DFT results

[PET-OMat-S (machine-learned potential)] Ir4Ru5 in I4/mmm: second-order elastic constant C44 = 244.8 GPa, ν (Hill average) = 0.240, longitudinal sound velocity vl (polycrystalline) = 5.869 km/s, transverse wave speed cT in a polycrystalline solid = 3.432 km/s, Debye temperature from elastic constants = 468.8 K
[r²SCAN] KNa2O(OH) in No. 107: m* of holes parallel to the (001) plane = 3.1 m0
[r²SCAN] ScNb2C2N in No. 139: density = 6.60 g cm⁻³, formation energy ΔEcp relative to the most competing phases = 31 meV/atom, cohesive energy per atom = 7.28 eV atom⁻¹, N(EF) = 0.26 per eV per atom
[r²SCAN] SrAu2AgAl2 in No. 164: calculated bandgap energy = 0.0 eV
[r²SCAN] (10-11)-oriented CaAu3Al7 surface in No. 167, Al-terminated, with Al and AuAl beneath: workfunction = 4.4 eV
[r2SCAN with HSE06 band edges] Yb3Si5–ZnO (0001) interface (remark: this method failed its lab check): electron Schottky barrier = -0.54 eV, hole Schottky barrier = 3.04 eV
[GGA-PBEsol] HfZr2VN4 in P2/m, on the lattice of HfZr2TaN4: magnetization M = 0.2 Bohr magnetons per atom
[GGA-PBEsol] Be2AsN3 in No. 36, at 10 GPa: lowest Γ-point phonon frequency excluding acoustic modes (imaginary reported as negative) = 206.0 cm⁻¹, ⟨ε∞⟩ = 5.302, n∞ (orientational average) = 2.303
[r²SCAN] rubidium stannate in No. 63: first-neighbor distance r(Sn–O) = 1.94 Å, first-neighbor distance r(Rb–O) = 2.80 Å
[r²SCAN] BaCuZn2F8 in No. 2: shear modulus = 19.5 GPa, E = 50.8 GPa, Poisson's coefficient ν = 0.30, density = 4.60 g cm⁻³, modulus of hydrostatic compression = 38.2 GPa, universal anisotropic index = 1.4
[r²SCAN] Mg5RhPd4 in No. 123: elastic tensor component C11 = 134 GPa, elastic tensor component C12 = 110 GPa, elastic tensor component C13 = 79.3 GPa, elastic tensor component C33 = 179 GPa, elastic tensor component C44 = 62.5 GPa, elastic tensor component C66 = 70.2 GPa
[r²SCAN] TaMnPd6 in No. 123: DOS at EF with SOC = 0.24 per eV per atom
[HSE06 with spin–orbit coupling] CuTe2Br in No. 14, holes: maximum power factor per unit relaxation time (PF/τ) at 300 K = 11 ×10¹⁰ W/(m K² s), maximum power factor per unit relaxation time (PF/τ) at 600 K = 21 ×10¹⁰ W/(m K² s), maximum power factor per unit relaxation time (PF/τ) at 900 K = 26 ×10¹⁰ W/(m K² s)
[r2SCAN+rVV10] Fr2YbCl4 in No. 139: average electron effective mass = 0.38 m0
[GGA-PBEsol] LuScTi4Co6 in No. 139 (remark: without LO-TO splitting): highest-frequency Γ mode without LO–TO splitting = 299 cm⁻¹
[GGA-PBEsol] Sr4Po3S in Pm-3m: lowest Γ-point phonon frequency excluding acoustic modes (imaginary reported as negative) = -47.22 cm⁻¹, ⟨ε∞⟩ = 6.622, n∞ (orientational average) = 2.573, birefringence (ne − no) = 0.000
[r²SCAN] Ta2NiB3 in No. 69: formation energy per atom = -0.7 eV atom⁻¹
[HSE] rubidium pentafluoroantimonate(III) in No. 63: formation energy per atom = -2.7 eV atom⁻¹
[HSE] Tl3Bi3NpS8 in No. 166: calculated direct band gap = 1.21 eV
[r²SCAN] Mg2Rh4Si3 in No. 64: worst-axis ρ0λ = 26.9 ×10⁻¹⁶ Ω m²
[r²SCAN] Zn3Co in No. 139: electronic DOS in a window of about ±0.4 eV centered on the Fermi energy = 0.615 states/eV per atom
[r²SCAN] MgHfB4 in Immm: mean Mg Bader volume = 4.8 Å3, mean Hf Bader volume = 11.8 Å3, mean B Bader volume = 10.5 Å3
[PBEsol+DMFT] Ti2Cu3 in No. 129, under biaxial strain of +2.4% in the (001) plane: maximum dynamically screened moment of a d shell in the paramagnetic state = 0.358 Bohr magnetons, largest instantaneous d-shell magnetic moment = 1.701 Bohr magnetons, quasiparticle mass enhancement = 1.388
[r²SCAN] PtSe in No. 131: atomic volume = 22 A^3/atom